Task: estimate the rev-vdW-DF2 result for AgTe3 in No. 229.
Answer: volume of the unit cell (Z = 2) 227.5 Å³ and volume per atom 28.44 Å³

Q: What does r²SCAN give for Ta3Nb4Pd in Pmmm?
A: The volume of the unit cell is 140.9 Å³, the number of atoms in the cell is 8 and the volume per atom is 17.61 Å³.